Q: What does DFT-r2SCAN give for SrMg2PtAu (I4mm)?
A: The bulk modulus B_0 is 65 GPa.

Task: estimate the r2SCAN+rVV10 result for Ba2PdCu (R3m).
Answer: bulk modulus B_0 20 GPa

Task: estimate the DFT-r2SCAN result for orthorhombic Ba2PtSi3 (No. 69).
Answer: bulk modulus B_0 66 GPa

Task: estimate the DFT-PBEsol result for hexagonal ZrNi2Zn3 (No. 191).
Answer: bulk modulus B_0 151 GPa

Task: estimate the r2SCAN+U result for orthorhombic LiTiO2 (No. 70).
Answer: bulk modulus B_0 137 GPa

Task: estimate the r2SCAN+rVV10 result for tetragonal RbNaS (No. 129).
Answer: bulk modulus B_0 26 GPa

Task: estimate the DFT-r2SCAN result for IrPt2Ge4 (C2/m).
Answer: bulk modulus B_0 149 GPa

Task: estimate the DFT-r2SCAN result for tetragonal YMg2Sn (No. 123).
Answer: bulk modulus B_0 56 GPa

Q: What does PET-OMat-S (machine-learned potential) give for Mg5VO6 (C2/m)?
A: The bulk modulus B_0 is 143 GPa.

Task: estimate the r2SCAN+U result for monoclinic YCoF5 (No. 15).
Answer: bulk modulus B_0 96 GPa

Task: estimate the DFT-r2SCAN result for cubic Cs2LiIr(CN)6 (No. 225).
Answer: bulk modulus B_0 28 GPa

Task: estimate the DFT-r2SCAN result for Lu2BiO2 (I4/mmm).
Answer: bulk modulus B_0 81 GPa

Task: estimate the PET-OMAD-S (machine-learned potential) result for trigonal ordered AlSb0.5As0.5 (No. 164) (2/2 SL).
Answer: bulk modulus B_0 71 GPa

Q: What does DFT-r2SCAN give for tetragonal Y2CuAl (No. 123)?
A: The bulk modulus B_0 is 69 GPa.

Q: What does SevenNet-0 (machine-learned potential) give for rhombohedral Mg3VRh4 (No. 166)?
A: The bulk modulus B_0 is 165 GPa.

Task: estimate the DFT-r2SCAN result for monoclinic Rh4SnAs3 (No. 6).
Answer: bulk modulus B_0 163 GPa